Calculations on NbV4Ni4P4 [I4/m, No. 87] with r²SCAN yield an electric field gradient (EFG) Vzz at niobium nuclei of -0.64 ×10²¹ V/m², a quadrupole asymmetry parameter for niobium of 0.09, a Nb quadrupolar coupling constant CQ (absolute value) of 4.95 MHz, a highest ν_NQR(Nb) of 0.825 MHz, an electric field gradient (EFG) Vzz at vanadium nuclei of -1.87 ×10²¹ V/m² and a quadrupole asymmetry parameter for vanadium of 0.05.
With r²SCAN, we obtain for Cu3TaTeSe2S [Cm] an electric field gradient (EFG) Vzz at tantalum nuclei of 4.59 ×10²¹ V/m², a quadrupole asymmetry parameter for tantalum of 0.71, a Ta quadrupolar coupling constant CQ (absolute value) of 352 MHz, a highest ν_NQR(Ta) of 71.4 MHz, an electric field gradient (EFG) Vzz at tellurium nuclei of -7.74 ×10²¹ V/m² and a quadrupole asymmetry parameter for tellurium of 0.24.
With r2SCAN+rVV10, we obtain for C20H22Mo2N2O8 [P-1] an electric field gradient (EFG) Vzz at nitrogen nuclei of -8.49 ×10²¹ V/m², a quadrupole asymmetry parameter for nitrogen of 0.27, a N quadrupolar coupling constant CQ (absolute value) of 4.19 MHz, a highest ν_NQR(N) of 3.43 MHz, an electric field gradient (EFG) Vzz at molybdenum nuclei of 5.52 ×10²¹ V/m² and a quadrupole asymmetry parameter for molybdenum of 0.33.
With r2SCAN+rVV10, we obtain for TlPdUSe3 [Cmcm, No. 63] an electric field gradient (EFG) Vzz at thallium nuclei of -8.50 ×10²¹ V/m² and a quadrupole asymmetry parameter for thallium of 0.85.
Calculations on TiTaSi [Fddd, No. 70] with r²SCAN yield an electric field gradient (EFG) Vzz at titanium nuclei of 1.85 ×10²¹ V/m², a quadrupole asymmetry parameter for titanium of 0.18, a Ti quadrupolar coupling constant CQ (absolute value) of 11.1 MHz, a highest ν_NQR(Ti) of 2.36 MHz, an electric field gradient (EFG) Vzz at tantalum nuclei of 4.62 ×10²¹ V/m² and a quadrupole asymmetry parameter for tantalum of 0.88.
Calculations on MgPd2Ag6 [C2/m, No. 12] with r²SCAN yield an electric field gradient (EFG) Vzz at magnesium nuclei of 0.82 ×10²¹ V/m², a quadrupole asymmetry parameter for magnesium of 0.21, a Mg quadrupolar coupling constant CQ (absolute value) of 3.96 MHz, a highest ν_NQR(Mg) of 1.18 MHz, an electric field gradient (EFG) Vzz at palladium nuclei of -2.82 ×10²¹ V/m² and a quadrupole asymmetry parameter for palladium of 0.13.
Calculations on Tl3La3US8 [R-3m] with r2SCAN+rVV10 yield an electric field gradient (EFG) Vzz at thallium nuclei of -6.14 ×10²¹ V/m², a quadrupole asymmetry parameter for thallium of 0.27, an electric field gradient (EFG) Vzz at lanthanum nuclei of 8.14 ×10²¹ V/m², a quadrupole asymmetry parameter for lanthanum of 0.21, a La quadrupolar coupling constant CQ (absolute value) of 40.5 MHz and a highest ν_NQR(La) of 8.65 MHz.
Calculations on Cs3In(SO4)3 [R3c] with r²SCAN yield an electric field gradient (EFG) Vzz at cesium nuclei of 5.23 ×10²¹ V/m², a quadrupole asymmetry parameter for cesium of 0.96, a Cs quadrupolar coupling constant CQ (absolute value) of 0.433 MHz, a highest ν_NQR(Cs) of 0.084 MHz, an electric field gradient (EFG) Vzz at indium nuclei of -0.30 ×10²¹ V/m² and a quadrupole asymmetry parameter for indium of 0.00.
Calculations on (CS2)(S12) [R-3m, No. 166] with r2SCAN+rVV10 yield an electric field gradient (EFG) Vzz at carbon nuclei of -3.53 ×10²¹ V/m² and a quadrupole asymmetry parameter for carbon of 0.00.
With r²SCAN, we obtain for Ba7Al(BO3)6 [R-3, No. 148] an electric field gradient (EFG) Vzz at aluminum nuclei of -0.02 ×10²¹ V/m², an electric field gradient (EFG) Vzz at boron nuclei of 2.60 ×10²¹ V/m², a quadrupole asymmetry parameter for boron of 0.16, a B quadrupolar coupling constant CQ (absolute value) of 2.55 MHz and a highest ν_NQR(B) of 1.28 MHz.
Calculations on Ba4Bi2O [P2_1/m, No. 11] with r2SCAN+rVV10 yield an electric field gradient (EFG) Vzz at oxygen nuclei of -0.66 ×10²¹ V/m², a quadrupole asymmetry parameter for oxygen of 0.02, an O quadrupolar coupling constant CQ (absolute value) of 0.406 MHz and a highest ν_NQR(O) of 0.122 MHz.
Calculations on Ca6PdSi2 [P-62m, No. 189] with r²SCAN yield an electric field gradient (EFG) Vzz at palladium nuclei of 6.50 ×10²¹ V/m², a quadrupole asymmetry parameter for palladium of 0.00, a Pd quadrupolar coupling constant CQ (absolute value) of 104 MHz, a highest ν_NQR(Pd) of 31.1 MHz, an electric field gradient (EFG) Vzz at silicon nuclei of 0.97 ×10²¹ V/m² and a quadrupole asymmetry parameter for silicon of 0.00.
Calculations on Na2Ni2NpTe4 [C2/m, No. 12] with r2SCAN+rVV10 yield an electric field gradient (EFG) Vzz at sodium nuclei of -0.15 ×10²¹ V/m², a quadrupole asymmetry parameter for sodium of 0.64, a Na quadrupolar coupling constant CQ (absolute value) of 0.375 MHz, a highest ν_NQR(Na) of 0.200 MHz, an electric field gradient (EFG) Vzz at nickel nuclei of 4.44 ×10²¹ V/m² and a quadrupole asymmetry parameter for nickel of 0.73.
Calculations on Fe4Pt5 [I4/mmm, No. 139] with r²SCAN yield an electric field gradient (EFG) Vzz at iron nuclei of 1.33 ×10²¹ V/m².
With r2SCAN+rVV10, we obtain for C8H8Ag2N6O11Zn [P-1, No. 2] an electric field gradient (EFG) Vzz at zinc nuclei of -2.44 ×10²¹ V/m², a quadrupole asymmetry parameter for zinc of 0.37, a Zn quadrupolar coupling constant CQ (absolute value) of 7.20 MHz and a highest ν_NQR(Zn) of 2.11 MHz.
Calculations on TlV2Cl6 [C2/m, No. 12] with r2SCAN+U+rVV10 yield an electric field gradient (EFG) Vzz at thallium nuclei of -6.26 ×10²¹ V/m², a quadrupole asymmetry parameter for thallium of 0.19, an electric field gradient (EFG) Vzz at vanadium nuclei of 3.31 ×10²¹ V/m², a quadrupole asymmetry parameter for vanadium of 0.06, a V quadrupolar coupling constant CQ (absolute value) of 4.16 MHz and a highest ν_NQR(V) of 0.892 MHz.